1. cubic Cr1 Rh3 (#221), biaxially strained by -1% in the (001) plane: PBEsol+DMFT electronic specific-heat coefficient γ 28.276 mJ/(mol K²)
2. CuCo3Au3In3 (P3m1): PBEsol+DMFT electronic specific-heat coefficient γ 41.62 mJ/(mol K²)
3. rhombohedral C3 Ti2 V2 (#166): PBEsol+DMFT electronic specific-heat coefficient γ 15.729 mJ/(mol K²)
4. tetragonal Hf1 P2 Ru2 (#139): PBEsol+DMFT electronic specific-heat coefficient γ 4.200 mJ/(mol K²)
5. orthorhombic Fe1 Ni1 Se2 (#58): PBEsol+DMFT electronic specific-heat coefficient γ 27.648 mJ/(mol K²)
6. hexagonal Ga1 Ni2 Zn1 (#194): PBEsol+DMFT electronic specific-heat coefficient γ 6.776 mJ/(mol K²)
7. V6SnSi (Pm-3): PBEsol+DMFT electronic specific-heat coefficient γ 47.048 mJ/(mol K²)
8. CoPtCu5 (R3m): PBEsol+DMFT electronic specific-heat coefficient γ 46.340 mJ/(mol K²)
9. NiV2Se6 (C2/m): PBEsol+DMFT electronic specific-heat coefficient γ 7.704 mJ/(mol K²)
10. tetragonal Ir3 La2 Ni1 P4 (#115), under +1.2% shear between [110] and [001]: PBEsol+DMFT electronic specific-heat coefficient γ 13.99 mJ/(mol K²)
11. tetragonal Al1 Co1 Ni1 Ti1 (#93): PBEsol+DMFT electronic specific-heat coefficient γ 8.444 mJ/(mol K²)
12. cubic Au1 Co1 Ru6 (#200): PBEsol+DMFT electronic specific-heat coefficient γ 46.160 mJ/(mol K²)
13. tetragonal B3 Cr5 (#140): PBEsol+DMFT electronic specific-heat coefficient γ 17.120 mJ/(mol K²)
14. monoclinic Al2 Co3 Ga1 Zn1 (#12): PBEsol+DMFT electronic specific-heat coefficient γ 18.641 mJ/(mol K²)
15. rhombohedral Ir1 Ru3 Zr2 (#166): PBEsol+DMFT electronic specific-heat coefficient γ 24.576 mJ/(mol K²)
16. monoclinic Co1 Cu16 Ru1 (#12): PBEsol+DMFT electronic specific-heat coefficient γ 100.15 mJ/(mol K²)
17. tetragonal La1 Ni1 Rh1 Sn2 (#129): PBEsol+DMFT electronic specific-heat coefficient γ 6.570 mJ/(mol K²)
18. Rh3Ni (P63/mmc), at 8 GPa: PBEsol+DMFT electronic specific-heat coefficient γ 34.748 mJ/(mol K²)
19. triclinic Ca1 Cu1 Ge3 Pd2 Sr1 (#1): PBEsol+DMFT electronic specific-heat coefficient γ 10.640 mJ/(mol K²)
20. cubic Ni3 Pb1 (#221), lattice fixed to that of Pt₃Pb: PBEsol+DMFT electronic specific-heat coefficient γ 12.584 mJ/(mol K²)
21. rhombohedral Fe1 Hf2 Ti3 (#166): PBEsol+DMFT electronic specific-heat coefficient γ 12.900 mJ/(mol K²)
22. tetragonal Nb1 Ni2 Si4 Ti1 (#99): PBEsol+DMFT electronic specific-heat coefficient γ 20.928 mJ/(mol K²)
23. tetragonal Ga1 Ti1 Zn1 Zr1 (#119): PBEsol+DMFT electronic specific-heat coefficient γ 8.872 mJ/(mol K²)
24. tetragonal In1 Ti1 (#123): PBEsol+DMFT electronic specific-heat coefficient γ 9.158 mJ/(mol K²)